compound, space group, system, theory, remark, result
C14H8Cl2N4, P2_1/c, -, r2SCAN+rVV10, -, enthalpy of formation 0.1 eV atom⁻¹
Mo2O13P3, Cc, -, r2SCAN+U, -, effective density of states at the valence band edge at 300 K 5.4e+20 cm⁻³; ΔE to next VB (same spin) 0.00 eV; depth of the opposite-spin valence-band top below the VBM 1.05 eV
Ba3SrCu intermetallic, P2_1/m, -, DFT-r2SCAN, -, Ba 5p electron count per atom (filled states) 6.0; DOS-weighted average of E − E_F over occupied Ba 5p states -14.57 eV; Cu 3d electron count per atom (filled states) 9.9; DOS-weighted average of E − E_F over occupied Cu 3d states -2.78 eV
Ga5N3PSb, R3m, -, HSE12s, -, "near-Fermi-level density of states (DOS, window half-width ≈ 0.2 eV) 0.120 states/eV per atom"
"Nb2AlC (0001)/TiSi2 (010) [Fddd], fit 2", -, -, r2SCAN+rVV10, -, work of separation 4.28 J m-2; shortest interatomic distance across the interface 2.52 Å; work function difference (Nb2AlC minus TiSi2) 0.399 eV
Cu2CdSnSe4 (copper cadmium tin selenide), Pmm2, +1.5% [001]/[010] shear strain, DFT-r2SCAN, -, "near-Fermi-level density of states (DOS, window half-width ≈ 0.2 eV) 0.066 states/eV per atom; strain energy per atom 0.498 meV per atom; τ_shear 0.436 GPa"
LaCo2Cu intermetallic, Pmmn, -, DFT-r2SCAN, -, principal component of the electric field gradient at the lanthanum site -11.6 ×10²¹ V/m²; electric field gradient asymmetry η at the lanthanum nucleus 0.34; La quadrupolar coupling constant C_Q (absolute value) 57.9 MHz; max. NQR freq. (La) 12.3 MHz; principal component of the electric field gradient at the cobalt site 6.04 ×10²¹ V/m²; electric field gradient asymmetry η at the cobalt nucleus 0.21
orthorhombic O3SnSr, Pnma, -, DFT-r2SCAN, -, vibrational contribution to the free energy at 50 K 58 meV per atom; vibrational contribution to the free energy at 100 K 56 meV per atom; vibrational contribution to the free energy at 200 K 45 meV per atom; vibrational contribution to the free energy at 298 K 26 meV per atom; vibrational contribution to the free energy at 600 K -71 meV per atom; vibrational contribution to the free energy at 1000 K -255 meV per atom
YBiSe3, P21/m, "Bi on Se's site, site 2e at 0.75 0.25 -0.02, in the growth that favours it most", r2SCAN+rVV10 with HSE06 band edges, further charges may be stable, formation energy ΔE_f with the Fermi level at the center of the bandgap 0.60 eV
InAlWO6 (indium aluminum tungsten oxide), P-31c, -, DFT-HSE06, -, high-frequency dielectric constant 4.33; n 2.08; optical birefringence 0.105; below-bandgap Fresnel reflectance 0.123; electronic part of the polarisability (α_el) 12.4 Å³ per formula unit
CaNi2Cu10 intermetallic, Fmmm, -, DFT-r2SCAN, -, Ni 3d electron count per atom (filled states) 9.0; DOS-weighted average of E − E_F over occupied Ni 3d states -1.67 eV; Cu 3d electron count per atom (filled states) 9.8; DOS-weighted average of E − E_F over occupied Cu 3d states -3.02 eV
Ge6SSe2Te3, C2, fixed Sn6Se2Te3S cell, DFT-PBEsol, -, mean NN distance 2.682 Å; average distance from the Ge site to its 6 nearest neighbors 3.070 Å